r2SCAN+D3(BJ)+SOC run on ZrPt2S6 (space group C2/m) finished: hole mass (harmonic mean over directions) = 1.431 m_e
r²SCAN run on NaIrSe2 (space group P-3m1) finished: hole mass (harmonic mean over directions) = 0.953 m_e
r2SCAN+D3(BJ) run on C4H8N10O8 (space group P-1), at 3 GPa finished: hole mass (harmonic mean over directions) = 3.729 m_e
GAM run on Fr2AgBiBr5Cl (space group I4mm) finished: hole mass (harmonic mean over directions) = 0.456 m_e
r2SCAN+D3(BJ) run on RbCsMgBrCl3 (space group I4mm) finished: hole mass (harmonic mean over directions) = 3.039 m_e
mTASK run on C11H15CuCl2N2O2 (space group P1), external pressure of 2 GPa (remark: doubtful) finished: hole mass (harmonic mean over directions) = 3.574 m_e
GLLB-SC run on α-B2O3, +1.5% strain applied along the [0001] axis (remark: doubtful) finished: hole mass (harmonic mean over directions) = 3.883 m_e